Simulation summary

Q: What does r²SCAN+rVV10 give for Pa-3 PdSb2(100) on I-4 BAsO4(100) (remark: this method failed a lab check: work of separation)?
A: The work of separation per unit area is 0.26 J/m2.

Q: What does a dielectric-dependent hybrid+SOC give for LaScO3/LaSc0.75Lu0.25O3 on LaScO3(001)?
A: The VBO (LaScO3 relative to LaSc0.75Lu0.25O3) is -0.285 eV, the theoretical Eg(LaScO3) is 6.168 eV and the theoretical Eg(LaSc0.75Lu0.25O3) is 6.027 eV.

Task: estimate the r²SCAN result for Rh4Zn2AlSn (P4/mmm).
Answer: ε2 at 3 eV excluding the intraband (Drude) term 12 and ε2 at 5 eV excluding the intraband (Drude) term 4.0

Task: estimate the HSE result for trigonal Tl2O (thallium(I) oxide) (P-3m1, no. 164).
Answer: assured electron Fermi-surface complexity factor Nv*K* at the HSE06 level 2.5, assured electron DOS mass mde calculated with the HSE06 hybrid functional 0.37 m_e, smallest vertical energy difference, up to 5 eV, between the electron band and the next band near the conduction band edge in HSE06 2.30 eV and HSE06 max(⟨me*⟩, ⟨mh*⟩) 0.25 m_e

Task: estimate the r²SCAN result for Ba3Pt4Zn2In2 (P-3m1).
Answer: formation energy from the elements -0.71 eV atom⁻¹

Task: estimate the r²SCAN result for tetragonal BaB6O (P4/mmm, no. 123).
Answer: ρ_calc 3.95 g/cc, energy relative to competing phases 148 meV atom⁻¹, crystal binding energy relative to isolated atoms 6.09 eV atom⁻¹ and N(EF) 0.04 per eV per atom

Task: estimate the r²SCAN+rVV10 result for orthorhombic Ni4YSi (Cmmm, no. 65).
Answer: volume 13.2 Å³/atom

Task: estimate the r²SCAN+rVV10 result for orthorhombic copper germanate.
Answer: average phonon frequency of the Cu atoms 212 cm-1, average phonon frequency of the Ge atoms 293 cm-1 and average phonon frequency of the O atoms 483 cm-1

Q: What does r²SCAN give for an Al-for-Cd substitution (site 5 of 7) in rhombohedral Cd7STe6 (R3m, no. 160) (site fraction 1/21) (remark: doubtful)?
A: The net magnetic moment of the simulation cell (spin only) is 0.464 μB and the largest local magnetic moment (spin contribution) is 0.034 μB.

Q: What does r²SCAN+U give for rhombohedral NpLi2NaBr6 (R3, no. 146)?
A: The local magnetic moment on Np is 3.77 μB.

Task: estimate the PET-OMat-S (machine-learned potential) result for rutile molybdenum dioxide (P42/mnm, no. 136).
Answer: minimum optical phonon frequency ω_min at the Γ point (imaginary modes negative) 167.4 cm-1

Task: estimate the PET-OMat-S (machine-learned potential) result for orthorhombic Pt3Ag2IrMo2 (Pmm2, no. 25) (under uniaxial strain of -1% in the [001] direction).
Answer: strain energy 1.428 meV atom⁻¹ and stress along the uniaxial loading direction (positive for tension) -2.479 GPa